First-principles data

LDA run on SrCaAg₂ (Amm2) finished: unit cell volume = 213.0 Å³, number of formula units Z = 2